{"compound": "Rb₃(CN)₂Br", "space_group": "P-3m1", "method": "r2SCAN", "cell volume V [Å³]": 244.2, "number of formula units Z": 1}
{"compound": "Ca₃CoC₄", "space_group": "C2/m", "method": "PET-OMat-S (machine-learned potential)", "remark": "doubtful: it relaxed to a cell whose proportions differ from the given one's by over 8%", "volume of the conventional unit cell (Z = 2) [Å³]": 247.4}
{"compound": "Cs₂O", "space_group": "Fm-3m", "method": "PBEsol", "unit cell volume [Å³]": 355.2, "number of formula units Z": 4, "volume per atom [Å³]": 29.60}
{"compound": "Li2FeCoO4", "space_group": "R-3m", "method": "PBEsol", "remark": "doubtful: the cells may be in different spin or electronic states, so their differences needn't come from the stated change", "conventional cell volume (hexagonal axes, Z = 3) [Å³]": 189.9}